NbWGe2Si2 (C2/m) by DFT (r2SCAN) => density of states within about 0.2 eV of the Fermi level 0.264 states/eV per atom, Drude plasma energy (mean over directions) 4.231 eV, resistivity times mean free path, ρλ (mean over directions) 17.45 10⁻¹⁶ Ω m²
Sr2CoAuO (P4/mmm) by r2SCAN+SOC => density of states within about 0.2 eV of the Fermi level 0.512 states/eV per atom, largest spin moment on one atom 1.418 μB, largest orbital moment on one atom, in size 0.089 μB
NaPbSb (P4/nmm) by DFT (LDA) => density of states within about 0.2 eV of the Fermi level 0.197 states/eV per atom
BaLaFeNbO6 (Cm) by DFT (PBEsol) => density of states within about 0.2 eV of the Fermi level 0.349 states/eV per atom, spin polarisation near the Fermi level -100 %, largest spin moment on one atom 3.587 μB
(1 1 0)-oriented Sc2RuNi surface (P4/mmm), 9.0 Å film by hybrid DFT (HSE06) => density of states within about 0.2 eV of the Fermi level 0.546 states/eV per atom
RuWO5 (Amm2), -0.75% biaxial strain in the (100) plane by DFT (PBEsol) => density of states within about 0.2 eV of the Fermi level 0.249 states/eV per atom, energy relative to the unstrained cell 2.936 meV/atom, mean in-plane stress, positive in tension -4.346 GPa
LaAu2ZnSi (I-4m2) by DFT (PBEsol) => density of states within about 0.2 eV of the Fermi level 0.414 states/eV per atom, shear modulus (Hill average) 31.90 GPa, Young's modulus (Hill average) 87.44 GPa, elastic constant C11 178.1 GPa, elastic constant C12 62.80 GPa, elastic constant C13 99.15 GPa
NiPdZn2As2 (P-4m2) by HSE12s => density of states within about 0.2 eV of the Fermi level 0.219 states/eV per atom, shear modulus (Hill average) 27.58 GPa, Young's modulus (Hill average) 76.65 GPa, elastic constant C11 153.7 GPa, elastic constant C12 84.97 GPa, elastic constant C13 102.2 GPa
YFe2Ga2C (P4/mmm) by WC => density of states within about 0.2 eV of the Fermi level 0.618 states/eV per atom
Zr2TiMoSi4 (Pm) by LAK => density of states within about 0.2 eV of the Fermi level 0.462 states/eV per atom
(0 0 1)-oriented ZrIr2Si surface (Cmcm), 6.9 Å film by DFT (r2SCAN) => density of states within about 0.2 eV of the Fermi level 0.702 states/eV per atom
MgPdAu6 (I4/mmm), (100) surface, 8.0 Å film by DFT (PBEsol) => density of states within about 0.2 eV of the Fermi level 0.325 states/eV per atom
(1 0 0)-oriented MoPd2 surface (Cmcm), 4.1 Å film by DFT (PBEsol) => density of states within about 0.2 eV of the Fermi level 1.514 states/eV per atom
YScNi2Al4 (Amm2) by DFT (LDA) => density of states within about 0.2 eV of the Fermi level 0.487 states/eV per atom
Mn4GaC2As (P-6m2), no spin by AM05 => density of states within about 0.2 eV of the Fermi level 1.181 states/eV per atom
Zr3AgZn2 (P4/mmm) by WC => density of states within about 0.2 eV of the Fermi level 0.764 states/eV per atom
TiIn6 (Fm-3m) by r2SCAN+D3(BJ)-ATM => density of states within about 0.2 eV of the Fermi level 0.599 states/eV per atom
WIrRh, thin (010)-oriented layer, about 9 Å thick (on the ordered crystal's own axes), with Ru for the outermost Ir by WC => density of states within about 0.2 eV of the Fermi level 1.172 states/eV per atom
Au3Li7 (C2/m), on the lattice of Au3Ag7 by hybrid DFT (HSE06) => density of states within about 0.2 eV of the Fermi level 0.328 states/eV per atom
TiCuAl4 (Amm2) by rMS-RPBEl => density of states within about 0.2 eV of the Fermi level 0.333 states/eV per atom
TiAlH6 (R-3), on the lattice of CrAlH6 by hybrid DFT (HSE06) (remark: doubtful: the run may have ended in a false, metastable or unconverged electronic or spin state) => density of states within about 0.2 eV of the Fermi level 0.226 states/eV per atom
Ta3CdN (Cmcm) by hybrid DFT (HSE06) => density of states within about 0.2 eV of the Fermi level 0.251 states/eV per atom
Y3Se4 (R-3m) by r2SCAN+rVV10 => density of states within about 0.2 eV of the Fermi level 0.254 states/eV per atom, shear modulus (Hill average) 20.17 GPa, Young's modulus (Hill average) 51.42 GPa, elastic constant C11 95.26 GPa, elastic constant C12 26.13 GPa, elastic constant C13 18.39 GPa
CaYSeS (R3m), +2.4% shear strain between [0001] and [1-100] by optPBE-vdW => density of states within about 0.2 eV of the Fermi level 0.374 states/eV per atom, mean Fermi velocity 5.857 10⁵ m/s, energy relative to the unstrained cell 2.492 meV/atom, shear stress 1.418 GPa
(11-20)-oriented dihafnium sulfide surface (P63/mmc), 8.4 Å film by BEEF-vdW => density of states within about 0.2 eV of the Fermi level 0.666 states/eV per atom
CaCu2Al (R-3m) by DFT (PBEsol) => density of states within about 0.2 eV of the Fermi level 0.444 states/eV per atom, mean Fermi velocity 7.339 10⁵ m/s, shear modulus (Hill average) 34.58 GPa, Young's modulus (Hill average) 87.24 GPa, elastic constant C11 164.4 GPa, elastic constant C12 53.02 GPa
InGa3N3As (Cm), +2% biaxial strain in the (010) plane by DFT (PBEsol) => density of states within about 0.2 eV of the Fermi level 0.090 states/eV per atom, energy relative to the unstrained cell 8.815 meV/atom, mean in-plane stress, positive in tension 4.591 GPa
LuNi5 (P6/mmm) by DFT (r2SCAN) => density of states within about 0.2 eV of the Fermi level 0.739 states/eV per atom, spin polarisation near the Fermi level -53.81 %, largest spin moment on one atom 0.510 μB
MoReTe4 (P-6m2) by DFT (r2SCAN) => density of states within about 0.2 eV of the Fermi level 0.568 states/eV per atom
CrN (P-6m2), on the lattice of MoN by r2SCAN+SOC => density of states within about 0.2 eV of the Fermi level 1.548 states/eV per atom, largest spin moment on one atom 1.877 μB, largest orbital moment on one atom, in size 0.019 μB; vs measured: unstrained CrN (phase not stated): ordered moment = 2.36 μB (for Cr, 4.2 K, low-temperature distorted phase, neutron diffraction)
HfIrSi5 (P4/mmm), on the lattice of HfIrGa5 by DFT (PBEsol) => density of states within about 0.2 eV of the Fermi level 0.666 states/eV per atom
T′-lanthanum cuprate, -1.5% biaxial strain in the (100) plane by HISS => density of states within about 0.2 eV of the Fermi level 0.082 states/eV per atom, energy relative to the unstrained cell 4.608 meV/atom, mean in-plane stress, positive in tension -3.506 GPa